Simulation summary

DFT-r2SCAN predicts that Hf4GaSi [No. 124] has a total magnetic moment per atom of 0.00 μB per atom. DFT-PBEsol predicts that Fe3SiC [No. 63] has a total magnetic moment per atom of 0.00 μB per atom. r2SCAN+U gives Cs5PuO6 [No. 12] a total magnetic moment per atom of 0.08 μB per atom. DFT-r2SCAN gives Sr6Ir2In [No. 71] a total magnetic moment per atom of 0.23 μB per atom. r2SCAN+SOC gives PdNi2Al [No. 123] (at 7.5 GPa) a total magnetic moment per atom of 0.20 μB per atom. HSE06+D3 gives CdPo [No. 216] a total magnetic moment per atom of 0.00 μB per atom. DFT-r2SCAN predicts that FeCo2PdN [No. 123] (applied [110]–[001] shear of +1.12%) has a total magnetic moment per atom of 1.33 μB per atom. DFT-r2SCAN gives Mn2Co3Al [No. 65] (+1% [001] uniaxial strain) a total magnetic moment per atom of 1.34 μB per atom. DFT-r2SCAN predicts that Ba2Y(CO3)2F3 [No. 60] has a total magnetic moment per atom of 0.00 μB per atom. DFT-r2SCAN gives In3N [P63/m] a total magnetic moment per atom of 0.00 μB per atom. DFT-r2SCAN gives Sc9HfZr2 [No. 123] a total magnetic moment per atom of 0.00 μB per atom. r2SCAN+U gives CuSnO3 [No. 73] a total magnetic moment per atom of 0.00 μB per atom. DFT-r2SCAN gives W2MoN5 [No. 12] a total magnetic moment per atom of 0.00 μB per atom. DFT-r2SCAN gives Cr3RhAs4 [No. 10] a total magnetic moment per atom of 0.44 μB per atom. DFT-PBEsol gives the (110) surface of Fe5Pt4Ni [Pmmm] (6.5 Å film) a total magnetic moment per atom of 1.69 μB per atom. DFT-r2SCAN predicts that RbK2Ho(PO4)2 [No. 164] (remark: 4f moments left out) has a total magnetic moment per atom of 0.00 μB per atom. r2SCAN+U predicts that srebrodolskite (Ca2Fe2O5) has a total magnetic moment per atom of 0.00 μB per atom. DFT-r2SCAN gives GdCoC [No. 131] a total magnetic moment per atom of 0.00 μB per atom. DFT-r2SCAN predicts that BaCa2La [R3m] has a total magnetic moment per atom of 0.17 μB per atom. DFT-HSE06 predicts that Nb2MnSe4 [No. 12] (↑↓↑↓ spin stacking of (110) planes) has a total magnetic moment per atom of 0.00 μB per atom. DFT-r2SCAN gives NiBe2B [Pnma] a total magnetic moment per atom of 0.00 μB per atom. r2SCAN+U gives Na2BiMoF8 [P2/m] a total magnetic moment per atom of 0.00 μB per atom. DFT (LDA) gives HgMnTe2 [No. 156] (keeping the HgZnTe2 lattice) a total magnetic moment per atom of 1.16 μB per atom. r2SCAN+U predicts that SrCaMnNbO6 [No. 119] has a total magnetic moment per atom of 0.00 μB per atom. DFT-r2SCAN gives SrY3Mg4 [No. 123] a total magnetic moment per atom of 0.04 μB per atom. MVS predicts that BaVAs2O8 [No. 12] (+1% (001) biaxial strain) has a total magnetic moment per atom of 0.08 μB per atom. r2SCAN+U predicts that BiCuO3 [No. 161] has a total magnetic moment per atom of 0.00 μB per atom. DFT-r2SCAN predicts that Ta2VPtN [No. 123] has a total magnetic moment per atom of 0.00 μB per atom. r2SCAN+U predicts that LiMn(PO4)2 [No. 2] has a total magnetic moment per atom of 0.00 μB per atom. DFT-r2SCAN predicts that Fe13Ge2 [P-1] has a total magnetic moment per atom of 2.23 μB per atom. DFT-r2SCAN gives Na3GaS3 [No. 14] a total magnetic moment per atom of 0.00 μB per atom. DFT-r2SCAN predicts that ScTi2InC [No. 123] has a total magnetic moment per atom of 0.00 μB per atom.